Calculated properties

- CCaO₃ (space group P3₂21, No. 154), gap: HSE06, wavelength: 589, thickness: 500: r²SCAN calculated Kane energy of the transition across the least direct gap 0.04 eV
- IIn (space group Cmcm, No. 63): r2SCAN+rVV10 calculated Kane energy of the transition across the least direct gap 2.65 eV
- InBF4 (space group Pnma): r²SCAN calculated Kane energy of the transition across the least direct gap 0.05 eV
- MoO₆Sc₂ (space group P312, No. 149): r2SCAN+rVV10 calculated Kane energy of the transition across the least direct gap 0.68 eV
- Ga₂SSe₂ (space group Imm2, No. 44): r2SCAN+rVV10 calculated Kane energy of the transition across the least direct gap 2.01 eV, calculated height of the onset of absorption above the band gap 0.40 eV
- orthorhombic CdF₃K (space group Pnma, No. 62): r²SCAN calculated Kane energy of the transition across the least direct gap 0.00 eV
- LiNbO₂ (space group P6₃/mmc, No. 194): r2SCAN+rVV10 calculated Kane energy of the transition across the least direct gap 3.04 eV
- Ca5SnBr6 (space group C2/m), gap: HSE06, wavelength: 589, thickness: 500: r2SCAN+rVV10 calculated Kane energy of the transition across the least direct gap 0.47 eV
- CuLiS (space group P6₃/mmc, No. 194): r2SCAN+rVV10 calculated Kane energy of the transition across the least direct gap 1.82 eV
- GaHSnSr (space group P3m1, No. 156): r²SCAN calculated Kane energy of the transition across the least direct gap 14.14 eV
- AlAs₄LiSn₂ (space group I4̄, No. 82): r2SCAN+rVV10 calculated Kane energy of the transition across the least direct gap 5.30 eV
- Cu₃TaTe₄ (space group P4̄3m, No. 215), gap: HSE06, wavelength: 1550, thickness: 500: r2SCAN+rVV10 calculated Kane energy of the transition across the least direct gap 0.00 eV
- AlBa₂H₇ (space group C2/c, No. 15), gap: G0W0, wavelength: 589, thickness: 500: r²SCAN calculated Kane energy of the transition across the least direct gap 0.46 eV
- AuI₃K (space group C2/m, No. 12): r2SCAN+rVV10 calculated Kane energy of the transition across the least direct gap 1.86 eV
- Cu₂O₂Sr (space group I4₁/amd, No. 141), gap: HSE06, wavelength: 589, thickness: 500: r²SCAN calculated Kane energy of the transition across the least direct gap 3.58 eV
- AlAs₂In (space group R3m, No. 160): r2SCAN+rVV10 calculated Kane energy of the transition across the least direct gap 9.10 eV, calculated height of the onset of absorption above the band gap 0.15 eV
- Na2TiS3 (space group C2/m): r2SCAN+rVV10 calculated Kane energy of the transition across the least direct gap 0.00 eV, calculated height of the onset of absorption above the band gap 0.23 eV
- BaS₃ (space group P4̄2₁m, No. 113): r2SCAN+rVV10 calculated Kane energy of the transition across the least direct gap 0.72 eV
- antiperovskite Ag₃BrS: r2SCAN+rVV10 calculated Kane energy of the transition across the least direct gap 0.24 eV
- In₂MgP₄Sn (space group I4̄, No. 82), gap: G0W0, wavelength: 589, thickness: 500: r2SCAN+rVV10 calculated Kane energy of the transition across the least direct gap 6.07 eV
- AsF₆Tl (space group R3̄, No. 148), gap: HSE06, wavelength: 589, thickness: 500: r²SCAN calculated Kane energy of the transition across the least direct gap 2.77 eV
- rhombohedral BaO₃Ti: r2SCAN+rVV10 calculated Kane energy of the transition across the least direct gap 0.26 eV
- Y-CsI₃Sn: r2SCAN+rVV10 calculated Kane energy of the transition across the least direct gap 1.24 eV
- GaGeHSr (space group P3m1, No. 156): r²SCAN calculated Kane energy of the transition across the least direct gap 15.53 eV, calculated height of the onset of absorption above the band gap 0.18 eV